Computed values

With HSE06, we obtain for a F-on-O substitution in a-WO$_{3}$ (site average at E$_{F}$ = E$_{v}$, μ values from the F$_{2}$ and O$_{2}$ molecules) (remark: this method failed its lab check; a learned potential made the glass; the carrier often lies away from the defect) a formation energy (charge -1) of 3.09 eV.

With r2SCAN, we obtain for an Y-on-Sn substitution in a-ZnSnO$_{3}$ (mean over sites, Fermi level at the valence band's top, against hcp Y and grey Sn) (remark: the same calculation in HSE06 failed its lab check; a learned potential made the glass) a formation energy (charge 0) of -3.22 eV and a formation energy (charge -1) of -3.02 eV.

Calculations on a Cl-on-O substitution in a-La$_{2}$O$_{3}$ (site average at E$_{F}$ = E$_{v}$, μ values from the Cl$_{2}$ and O$_{2}$ molecules) with HSE06 (remark: this method failed its lab check; a learned potential made the glass) yield a formation energy (charge +1) of -1.52 eV.

Calculations on a Tl-on-In substitution in a-InGaZnO$_{4}$ (site-averaged, E$_{F}$ at VBM, referenced to hcp Tl and tetragonal In) with r2SCAN (remark: the same calculation in HSE06 failed its lab check; a learned potential made the glass) yield a formation energy (charge +1) of 2.74 eV, a formation energy (charge 0) of 2.67 eV, a formation energy (charge -1) of 4.67 eV and a formation energy (charge -2) of 6.34 eV.

With r2SCAN, we obtain for H in an interstitial position in a-SrTiO$_{3}$ (site average at E$_{F}$ = E$_{v}$, μ from the H$_{2}$ molecule) (remark: the same calculation in HSE06 failed its lab check; a learned potential made the glass) a formation energy (charge +1) of -2.57 eV, a formation energy (charge 0) of 0.63 eV and a formation energy (charge -1) of 3.49 eV.

Calculations on interstitial O in amorphous Si4O5N2 (mean over sites, Fermi level at the valence band's top, against O2 molecules) with HSE06 (remark: this method failed its lab check in oxides; a learned potential made the glass; HSE06 spreads holes too much in silica) yield a formation energy (charge 0) of -0.27 eV, a formation energy (charge -1) of 2.60 eV and a formation energy (charge -2) of 4.96 eV.

Calculations on a Pd-on-Si substitution in a-Si$_{2}$N$_{2}$O (E$_{F}$ = E$_{VBM}$, μ_Pd = E(fcc Pd), μ_Si = E(elemental Si), energies per atom, average over sites) with r2SCAN (remark: the same calculation in HSE06 failed its lab check in oxides; a learned potential made the glass) yield a formation energy (charge +1) of 6.82 eV, a formation energy (charge 0) of 6.75 eV, a formation energy (charge -1) of 7.41 eV and a formation energy (charge -2) of 9.02 eV.

With r2SCAN, we obtain for W on Hf's site in amorphous La2Hf2O7 (mean over sites, Fermi level at the valence band's top, against bcc W and hcp Hf) (remark: the same calculation in HSE06 failed its lab check; a learned potential made the glass) a formation energy (charge +2) of 0.58 eV, a formation energy (charge +1) of 3.03 eV, a formation energy (charge 0) of 5.99 eV and a formation energy (charge -1) of 9.44 eV.

Calculations on a Hf-on-Te substitution in a-TeO$_{2}$ (mean over sites, Fermi level at the valence band's top, against hcp Hf and trigonal Te) with r2SCAN (remark: the same calculation in HSE06 failed its lab check; a learned potential made the glass) yield a formation energy (charge +1) of -7.54 eV, a formation energy (charge 0) of -7.23 eV and a formation energy (charge -1) of -5.00 eV.

With r2SCAN, we obtain for Ga on Ge's site in amorphous GeO2 (mean over sites, Fermi level at the valence band's top, against α-Ga and Ge) (remark: the same calculation in HSE06 failed its lab check; a learned potential made the glass) a formation energy (charge 0) of 1.90 eV and a formation energy (charge -1) of 2.78 eV.

Calculations on an Au-on-Al substitution in a-AlN (averaged over sites, Fermi level at the valence band maximum, both Au and Al referenced to their fcc phases) with r2SCAN (remark: the same calculation in HSE06 failed its lab check in oxides; a learned potential made the glass) yield a formation energy (charge +1) of 7.04 eV, a formation energy (charge 0) of 7.14 eV, a formation energy (charge -1) of 7.93 eV and a formation energy (charge -2) of 9.12 eV.